Computed values

Within DFT-r2SCAN, chalcopyrite silver indium disulfide is found to have a unit cell volume of 394.1 Å³ and a number of atoms in the cell of 16.

Mn2NAs (space group P-6m2) was studied in DFT (LDA), where its unit cell volume (4 atoms) equals 40.30 Å³.

In3FeIr4O14 (space group R-3m) was studied in PET-OMat-S (machine-learned potential), where its unit cell volume (hexagonal axes) equals 774.0 Å³ and its number of formula units Z equals 3.

Sr6As2PI3 (space group C2/m) was studied in r²SCAN+rVV10, where its unit cell volume equals 839.5 Å³ and its number of formula units Z equals 2.